Simulation summary

Sc6PtP2Se3 (space group C2/m) by r2SCAN => Sc 3d PDOS at E_F (states/eV/Sc atom) 0.80, Pt 5d PDOS at E_F (states/eV/Pt atom) 0.10, P 3p PDOS at E_F (states/eV/P atom) 0.055, Se 4p PDOS at E_F (states/eV/Se atom) 0.075
MgTi2V (space group P4/mmm) by r2SCAN => Ti 3d PDOS at E_F (states/eV/Ti atom) 0.72, V 3d PDOS at E_F (states/eV/V atom) 0.56